LiInMo3O8 (space group P3m1), Mg on Li's site by HSE06 hybrid DFT (remark: further charges may be stable) -> E(0/+1) - E_VBM 2.23 eV, E_CBM - E(0/+1) 0.46 eV
2H-MoS2 (space group P63/mmc), Se on S's site next to Ti on Mo's site by r2SCAN meta-GGA -> E(−1/0) - E_VBM 0.07 eV, E(−2/−1) - E_VBM 0.42 eV